L21 GaNbRu2 by PET-MAD-S 1.6 (machine-learned potential) => unit cell volume (Z = 4) 235.7 Å³
Sb4SiSe8 [F-43m] by MS-B86bl => unit cell volume 1559 Å³, number of atoms in the cell 52
AlTi3N4 [Pm-3m] by r2SCAN => unit cell volume 74.16 Å³, number of formula units Z 1
alpha-MnS [Fm-3m] by PBE => unit-cell volume 135.3 Å³, number of formula units Z 4
fluorite-type H2Lu by LDA => volume of the unit cell 119.1 Å³, number of formula units Z 4
tetragonal nickel zinc arsenide (NiZnAs) [P4/nmm, no. 129] by LDA => unit cell volume 82.42 Å³, number of atoms in the cell 6
trigonal lanthanum aluminum germanide (LaAl2Ge2) [P-3m1, no. 164] by r2SCAN => volume of the conventional unit cell (Z = 1) 112.4 Å³
fluorite-type Al2Au by PET-OMAD-S (machine-learned potential) => conventional cell volume (Z = 4) 216.5 Å³
orthorhombic N5Ta3 by revPBE+D3 => volume of the unit cell 407.7 Å³, number of formula units Z 4, volume per atom 12.74 Å³
tetragonal SSe4Zn5 [I-4m2, no. 119] by PBEsol => volume of the conventional unit cell (20 atoms) 435.0 Å³
RuCoSi [Pm] by r2SCAN+rVV10 => unit cell volume (Z = 4) 141.3 Å³
CuZnF6 [R-3] by r2SCAN => volume of the unit cell (hexagonal axes, 24 atoms) 278.6 Å³, volume per atom 11.61 Å³
Nb3WS8 [R-3m] by r2SCAN+D3(BJ) => conventional cell volume (hexagonal axes, 36 atoms) 693.7 Å³, volume per atom 19.27 Å³
monoclinic Cs4Se7Si4Te3 [Cc, no. 9] by r2SCAN+rVV10 => conventional cell volume 2650 Å³, number of atoms in the cell 72
tetragonal Al2AsGaP2 [I4mm, no. 107] by PBEsol => cell volume (12 atoms) 202.4 Å³
Mg3Sb2P4 [P-43m] by rVV10 => unit cell volume 237.7 Å³, number of atoms in the cell 9
trigonal nickel copper antimonide (NiCuSb2) [P-3m1, no. 164] by PET-OMat-S (machine-learned potential) => volume of the unit cell (4 atoms) 74.91 Å³
rhombohedral Cu4KSeTe3 [R-3m, no. 166] by r2SCAN => unit cell volume (hexagonal axes) 1505 Å³, number of atoms in the cell 54
SiSn [R-3m] by GFN1-xTB (tight binding) => volume of the conventional unit cell (hexagonal axes) 317.8 Å³, number of atoms in the cell 12
tetragonal B2CGdRh2 [I4/mmm, no. 139] by r2SCAN => cell volume V 148.3 Å³, number of formula units Z 2
hexagonal intermetallic Sr5In3 [P6_3/mcm, no. 193] by r2SCAN => cell volume V 634.4 Å³, number of atoms in the cell 16
tetragonal niobium selenide (Nb2Se5) [I4/mmm, no. 139] by LDA => cell volume V (Z = 2) 534.9 Å³
tetragonal intermetallic NbCrMo6 [P4/mmm, no. 123] by r2SCAN => unit cell volume 123.6 Å³, number of formula units Z 1
orthorhombic rhodium palladium silicide (Rh2PdSi) [Pnma, no. 62] by PBE => volume of the unit cell (16 atoms) 224.0 Å³